Computed values

crystal  symmetry  functional  E_form [eV/atom]
Pt2ZrSe4  I41/a  r2SCAN+rVV10  -0.8
orthorhombic Ag5SbS4Cl2  Amm2  r2SCAN meta-GGA  -0.3
triclinic CaPbZr2O6  P1  r2SCAN meta-GGA  -3.1
triclinic MnAl2Sn  P-1  r2SCAN meta-GGA  -0.2
trigonal Zr9CoPd9Pb8Bi  P31m  r2SCAN meta-GGA  -0.6
rhombohedral Rb3Y3PuS8  R-3m  r2SCAN+rVV10  -2.1
rhombohedral La2PAs  R-3m  DFT-LDA  -1.5
trigonal ScCu2AlO4  P-3m1  DFT-LDA  -2.4